* ZrV₂Te₆ (space group C2/m): r2SCAN+rVV10 modulus of elasticity in shear 17.2 GPa, E 43.6 GPa, Poisson ratio 0.27, calculated density 6.42 g/cm3, hydrostatic bulk modulus 30.2 GPa, elastic anisotropy (universal index) 0.97
* TaNb₂Cr₄Mo (space group Pmmm): N12 density of states within about 0.2 eV of the Fermi energy 0.689 states/eV per atom
* ZrSi2 (space group Cmcm), (010) surface: r²SCAN electron work function 4.2 eV [experimental value: ZrSi2 (Cmcm): work function 3.95 eV]
* Y₂Al₃ (space group Cmce): r²SCAN R at λ = 450 nm 50 %, R at λ = 550 nm 50 %, R at λ = 633 nm 55 %, R at λ = 650 nm 56 %
* MgAu₂SiS₂Se₂ (space group C2): GGA-PBEsol calculated density 6.219 g/cm3, mean nearest-neighbour (NN) spacing 2.296 Å, lattice constant a 12.53 Å, lattice constant b 6.137 Å, c-axis length 5.043 Å, angle between the a and c axes of the conventional cell 113.1 °
* SrLaGe₄ (space group I4̄m2): r²SCAN width of the hyperbolic region 0.00 eV, average interband contribution to Im(ε) in the 800–2500 nm range 31
* calcium bromapatite (Ca₅(PO₄)₃Br): HSE calculated direct gap E_g^dir 6.25 eV, calculated band gap in the presence of spin-orbit coupling 6.24 eV
* Zn7P10 (space group Fdd2), P vacancy, site 16b at 0.04 0.44 0.86, in the growth that favours it most: r2SCAN with HSE06 band edges (remark: further charges may be stable) ΔH_f (E_F = E_VBM + E_g/2) 1.43 eV
* LuCuSn (space group P6₃mc): r2SCAN + SOC (remark: The undoped crystal's own electrons and holes change the coefficient by 10 μV/K or more up to 10²¹ per cm³ at 300 K, up to 10²¹ at 600 K and up to 10²¹ at 900 K, and the second set's often at heavier doping and lower temperature too. Those values, of which some even have their sign reversed, hang on the overlap, and on giving electrons and holes the same relaxation time. r2SCAN can close a real gap. HSE06 gives these bands no gap) intrinsic a-axis conductivity per unit relaxation time (σ_a/τ) at T = 300 K 140 ×10¹⁸ per Ω m s, intrinsic a-axis conductivity per unit relaxation time (σ_a/τ) at T = 600 K 140 ×10¹⁸ per Ω m s, intrinsic a-axis conductivity per unit relaxation time (σ_a/τ) at T = 900 K 140 ×10¹⁸ per Ω m s, c-axis electrical conductivity per relaxation time σ/τ of the undoped material at 300 K 50 ×10¹⁸ per Ω m s, c-axis electrical conductivity per relaxation time σ/τ of the undoped material at 600 K 51 ×10¹⁸ per Ω m s, c-axis electrical conductivity per relaxation time σ/τ of the undoped material at 900 K 53 ×10¹⁸ per Ω m s
* Sr2Pd2Sn3 (space group C2/m): r²SCAN atomic volume 25 Å³ per atom
* Hg₂GeI₆ (space group C2/m): r2SCAN+rVV10 ΔE_hull 35 meV per atom, atomisation energy per atom 1.87 eV per atom, calculated density 5.96 g/cm3, energy of formation including the spin-orbit interaction -0.285 eV per atom
* Ni₃GeS₄ (space group Pc): PET-OMat-S (machine-learned potential) bulk modulus 65 GPa
* CdHg2ZnTe4 (space group R3m): GGA-PBEsol formation energy per atom -0.2 eV per atom
* In₅As₄Sb (space group R3m), at 2 GPa: GGA-PBEsol softest optical mode frequency at q = 0 (negative if unstable) 24.94 cm⁻¹
* LaCo₂Ga₂ (space group I4/mmm): r²SCAN bulk modulus 82 GPa
* Sn(PF₆)F (space group P1): r2SCAN+rVV10 elastic stiffness constant C11 36.4 GPa, elastic stiffness constant C12 13.7 GPa, elastic stiffness constant C13 7.8 GPa, elastic stiffness constant C22 73.6 GPa, elastic stiffness constant C23 28.3 GPa, elastic stiffness constant C33 49.7 GPa
* Na2PbNpS4 (space group P2/m): r²SCAN ΔE_hull 20 meV per atom, atomisation energy per atom 4.10 eV per atom, calculated density 5.29 g/cm3, energy of formation including the spin-orbit interaction -1.418 eV per atom
* hexagonal Sb2Te (space group P-3m1), +1% biaxial strain in the (0001) plane: LDA density of states within about 0.2 eV of the Fermi energy 0.058 states/eV per atom
* Lu₃SbSe₂ (space group P3̄m1): HSE06 with spin-orbit coupling E_g(HSE06) − E_g(HSE06+SOC) 0.00 eV
* Sc₄ZnGaO (space group Cmcm): r²SCAN imaginary dielectric function ε_2 (interband only) at 0.5 eV 15, imaginary dielectric function ε_2 (interband only) at 0.75 eV 41, imaginary dielectric function ε_2 (interband only) at 1 eV 42, imaginary dielectric function ε_2 (interband only) at 1.25 eV 36, imaginary dielectric function ε_2 (interband only) at 1.5 eV 23, imaginary dielectric function ε_2 (interband only) at 2 eV 18
* Pb3Si3N8 (space group P-6), -0.8% biaxial strain in the (0001) plane: PET-MAD-S 1.6 (machine-learned potential) E_strain 1.198 meV per atom, average in-plane stress (tensile positive) -1.774 GPa
* V₂FeB₂ (space group P4/mbm): r²SCAN V 3d orbital occupancy per atom 3.9, V 3d-band center vs. E_F (occupied states) -2.49 eV, Fe 3d orbital occupancy per atom 6.7, Fe 3d-band center vs. E_F (occupied states) -2.62 eV, B 2p orbital occupancy per atom 2.7, B 2p-band center vs. E_F (occupied states) -4.09 eV
* In(101) on ZnO(112̄0): r2SCAN+rVV10 (remark: this method failed a lab check: a work of adhesion's change between two substrates) work of separation 0.95 J m⁻², W_adh (upper limit 2 × metal surface energy) 0.95 J m⁻², Young–Dupré contact angle 33 °
* V(PO₄)Cl (space group C2/c): r2SCAN+U hole effective mass at 12° from [101̄] 4.9 m_e, hole effective mass along the b axis 5.3 m_e, hole effective mass at 14° from [101] 17 m_e